[EAM (force field)] Cu3Mo13 (Amm2), +2.25% shear strain between [100] and [001]: strain-induced change in total energy = 2.441 meV per atom, τ = 2.278 GPa
[r2SCAN+rVV10] C20H18CdN8O10 (P-1): Cd 4d electron count per atom (filled states) = 10, cadmium 4d band centre (filled states only, valence band top at zero) = -6.68 eV, C 2p electron count per atom (filled states) = 2.4, carbon 2p band centre (filled states only, valence band top at zero) = -5.58 eV, O 2p electron count per atom (filled states) = 4.8, oxygen 2p band centre (filled states only, valence band top at zero) = -4.23 eV
[r2SCAN+U] Mn2(PO4)(P2O7) (P-1): elastic tensor component C24 = 18.5 GPa, elastic tensor component C25 = -3.6 GPa, elastic tensor component C26 = -18.0 GPa, elastic tensor component C34 = 14.1 GPa, elastic tensor component C35 = 3.4 GPa, elastic tensor component C36 = -23.0 GPa
[RPBE] intermetallic Sc2CoCuSn2 (Pmc2_1), (011) face: RPBE adsorption energy of C = 1.12 eV
[r2SCAN] intermetallic YbCo2 (Fd-3m): interband imaginary permittivity ε″ at 0.5 eV = 56, interband imaginary permittivity ε″ at 0.75 eV = 57, interband imaginary permittivity ε″ at 1 eV = 63, interband imaginary permittivity ε″ at 1.25 eV = 46, interband imaginary permittivity ε″ at 1.5 eV = 34, interband imaginary permittivity ε″ at 2 eV = 25
[r2SCAN+U] barium chromium fluoride BaCrF5 (P2_12_12_1), (110) face, outermost layer half a plane of F, subsurface half a plane of F and F: surface energy σ = 0.46 J m-2
[PBEsol] perovskite KNiF3 (Pm-3m), +1.5% biaxial strain in the (001) plane, other dimensions held: maximum local spin moment = 1.515 μ_B, strain-induced change in total energy = 2.782 meV per atom, average of the two in-plane principal stresses (tension taken as positive) = 2.946 GPa [lab value: unstrained KNiF3 (cubic, Pm-3m): ordered moment 2.2 μB (for Ni, 4.2 K)]
[r2SCAN] strontium tantalum nitride SrTaN2 (R-3m): E_f = -1.21 eV/atom
[r2SCAN] bismuth niobium oxide Bi6NbO12 (R-3): DOS(EF) (with SOC) = 0.49 per eV per atom
[r2SCAN] Fe2MnSb (Fm-3m): C_abs/V of a small sphere in water (400–700 nm) = 15 μm²/μm³, C_abs/V of a small sphere in water (700–1350 nm) = 4.9 μm²/μm³
[r2SCAN+D3(BJ)] SrCaAs4O8 (Cm): photon energy at which the absorption coefficient reaches 10 μm⁻¹ = 4.149 eV, optical reflectance for 589 nm light = 11.78 %, n at 589 nm = 2.045, extinction coefficient at 589 nm = 0.000, n at 193 nm = 2.200, extinction coefficient at 193 nm = 1.019
[r2SCAN+rVV10] Ti2C (111) [Fd-3m] deposited on AlGaN2 (010) [Pmc2_1] [wurtzite (10-10)]: shortest interatomic distance across the interface = 1.97 Å, interface dipole = 0.440 eV